When hexagonal YCo3Cu2 in #191 is calculated with r2SCAN meta-GGA, the Vzz(Y) is 2.81 ×10²¹ V/m², the EFG asymmetry (Y) is 0.00, the Vzz(Co) is 4.93 ×10²¹ V/m², the EFG asymmetry (Co) is 0.45, the magnitude of the Co quadrupole coupling constant is 50.1 MHz and the highest zero-field quadrupole resonance frequency of the Co nuclei is 10.5 MHz.
When KBBr3 in P21/c is calculated with r2SCAN+rVV10, the Vzz(K) is 0.62 ×10²¹ V/m², the EFG asymmetry (K) is 0.74, the magnitude of the K quadrupole coupling constant is 0.899 MHz, the highest zero-field quadrupole resonance frequency of the K nuclei is 0.488 MHz, the Vzz(B) is -2.34 ×10²¹ V/m² and the EFG asymmetry (B) is 0.02.
We ran r2SCAN meta-GGA on orthorhombic AgZrTiS4 in #44 and found that its C44 is 26.1 GPa, its C55 is 28.8 GPa and its C66 is 17.1 GPa.
We ran DFT (PBEsol) on a neutral vacancy on the Se sublattice (site 2 of 2) in tetragonal ordered SrS0.2Se0.8 in #139 (30-atom supercell, referenced to the pure elements) and found that its formation energy is 4.58 eV.
We ran r2SCAN meta-GGA on cubic TiNi4Ga3 in #229 and found that its modulus of rigidity (G) is 60 GPa and its E is 161 GPa.
When tetragonal TaO2 in #141 is calculated with r2SCAN meta-GGA, the ε″ (interband, 0.5 eV) is 3.3, the ε″ (interband, 0.75 eV) is 1.1, the ε″ (interband, 1 eV) is 0.56, the ε″ (interband, 1.25 eV) is 0.35, the ε″ (interband, 1.5 eV) is 0.30 and the ε″ (interband, 2 eV) is 1.5.
When Na2ScPuO6 in R-3 is calculated with r2SCAN+U, the Vzz(Na) is 1.15 ×10²¹ V/m², the EFG asymmetry (Na) is 0.00, the magnitude of the Na quadrupole coupling constant is 2.89 MHz, the highest zero-field quadrupole resonance frequency of the Na nuclei is 1.44 MHz, the Vzz(Sc) is 0.58 ×10²¹ V/m² and the EFG asymmetry (Sc) is 0.01.
When tetragonal BaPd4SnP2 in #123 is calculated with r2SCAN meta-GGA, the enthalpy of formation is -0.70 eV per atom.
When triclinic Ca2B2O5 in #2 is calculated with r2SCAN shifted to the HSE06 gap, the direct absorption edge (α = 1 μm⁻¹) is 7.24 eV, the theoretical absorption onset relative to the band gap is 0.72 eV, the direct absorption edge (α = 10 μm⁻¹) is 8.06 eV, the optical absorption coefficient for vertical transitions at a wavelength of 589 nm is 0.00 per μm and the limiting efficiency of a 0.5-micrometre-thick solar cell based on the direct absorption spectrum is 0.0 %.
When hexagonal GdNi3 in #194 is calculated with r2SCAN meta-GGA, the modulus of rigidity (G) is 58 GPa and the E is 152 GPa.
We ran r2SCAN+rVV10 on amorphous C56Si44 at 2.352 g/cm³ (remark: a learned potential made the glass) and found that its hydrostatic pressure is -8.2 GPa.
We ran r2SCAN+rVV10 on Sb4As3 in R-3m and found that its Fermi-level DOS projected onto Sb 5s orbitals (per eV per Sb atom) is 0.018, its Fermi-level DOS projected onto Sb 5p orbitals (per eV per Sb atom) is 0.10, its Fermi-level DOS projected onto As 4s orbitals (per eV per As atom) is 0.024 and its Fermi-level DOS projected onto As 4p orbitals (per eV per As atom) is 0.064.
When orthorhombic AgAsSnS4 in #74 is calculated with HISS+SOC, the theoretical lowest direct band-gap energy E_dir is 1.744 eV.
We ran r2SCAN meta-GGA on Ca2Fe2Si2N in C2/m and found that its avg. Bader charge (Ca) is 1.39 e, its avg. Bader charge (Fe) is 0.17 e, its avg. Bader charge (Si) is -0.79 e and its avg. Bader charge (N) is -1.53 e.
When BaF2 (111)/KInTe2 (100) is calculated with r2SCAN+rVV10, the ideal work of separation (W_sep) is 0.216 J m-2, the shortest nearest-neighbor distance across the interface is 2.75 Å and the interfacial dipole energy is -0.751 eV.
When Cu3Ge (100)/AlInP2 (100) [zincblende (110)] is calculated with r2SCAN+rVV10 (remark: this method failed a lab check: work of separation), the ideal work of separation (W_sep) is 1.24 J m-2.
When orthorhombic ErWC2 in #62 is calculated with r2SCAN, for the best-conducting or the mean polarisation (remark: above a zero of ε1 at 1.28 eV that is too damped to count), the lowest plasmon energy ħω_p (highest-conductivity or averaged polarization) is 17.38 eV.
When monoclinic V6C5 in #12 is calculated with phonons alone in r2SCAN, at 300 K, the r2SCAN electron mean free path at 300 K is 4.9 nm.
We ran r2SCAN+rVV10 on TiH2 (112)/YZn (110) and found that its ideal work of separation (W_sep) is 2.11 J m-2, its shortest nearest-neighbor distance across the interface is 2.15 Å and its work function of TiH2 minus that of YZn is -0.56 eV.
When rhombohedral Mg2Cd3S2Te3 in #160 is calculated with DFT (PBEsol), the theoretical energy band gap is 0.44 eV.
We ran HISS+SOC on tetragonal Co2TiSi2 in #139 and found that its average volume per atom is 12.2 Å³/atom.
When orthorhombic CsBeCrS3 in #63 is calculated with r2SCAN meta-GGA, the magnetic moment per atom is 0.00 μ_B/atom.
We ran PBEsol on HSE06 bands+SOC on monoclinic InGaAl2N4 in #12 (at p = 7.5 GPa) and found that its electron mobility (directional average, 300 K) is 341.5 cm² V⁻¹ s⁻¹.
We ran r2SCAN meta-GGA on tetragonal V4GaGe in #123 ((001)-plane biaxial strain: -2%) and found that its lowest Γ-point phonon frequency excluding acoustic modes (imaginary reported as negative) is 138.9 cm⁻¹.
When trigonal CsMnAcBr6 in #163 is calculated with r2SCAN+U+rVV10, the avg. Bader charge (Cs) is 0.87 e, the avg. Bader charge (Mn) is 1.37 e, the avg. Bader charge (Ac) is 2.18 e and the avg. Bader charge (Br) is -0.74 e.
We ran r2SCAN+rVV10 on P4/mmm TiAl(110) on R-3m TlErS2(0001) (remark: this method failed a lab check: work of separation) and found that its ideal work of separation (W_sep) is 0.531 J m-2.
When triclinic NaFe2Mo3O12 in #2 is calculated with r2SCAN+U, the density-of-states mass of conduction electrons is 7.6 m_0, the effective density of states for electrons at T = 300 K is 5.3e+20 cm^-3, the ΔE to next CB (same spin) is 0.00 eV, the valence-band density-of-states effective mass is 11 m_0, the effective density of states in the valence band at 300 K is 9.8e+20 cm^-3 and the valence-band separation Ev1 − Ev2 within the VBM spin channel is 0.03 eV.
When MnNi4Sn in C2/m is calculated with r2SCAN meta-GGA, the Mn 3d PDOS per atom integrated over occupied states is 5.6, the occupied Mn 3d band centre relative to EF is -2.92 eV, the Ni 3d PDOS per atom integrated over occupied states is 8.9, the occupied Ni 3d band centre relative to EF is -1.82 eV, the Sn 5s PDOS per atom integrated over occupied states is 1.4 and the occupied Sn 5s band centre relative to EF is -8.68 eV.
When vacancy-ordered double perovskite Cs2SnI6 is calculated with HSE06+SOC, the Seebeck coefficient S of the undoped material at 600 K is -316 uV/K and the Seebeck coefficient S of the undoped material at 900 K is -236 uV/K.
We ran r2SCAN meta-GGA on cubic TaFe4Pt in #216 and found that its K0 is 215 GPa.
When a Nb atom occupying a Sb lattice site in cubic CuSbF6 in #225 (1 of 4 replaced) is calculated with r2SCAN meta-GGA (remark: doubtful: the cells may differ in a second way, such as a distortion that only some of them made, so their differences needn't come from the stated change), the unit-cell edge length a is 7.766 Å and the lattice volume change on a per-atom basis is -11.18 %.
When orthorhombic Rb2SnBr4 in #65 is calculated with r2SCAN+rVV10, the Vzz(Rb) is -3.23 ×10²¹ V/m², the EFG asymmetry (Rb) is 0.02, the magnitude of the Rb quadrupole coupling constant is 10.4 MHz, the highest zero-field quadrupole resonance frequency of the Rb nuclei is 5.21 MHz, the Vzz(Sn) is 2.73 ×10²¹ V/m² and the EFG asymmetry (Sn) is 0.88.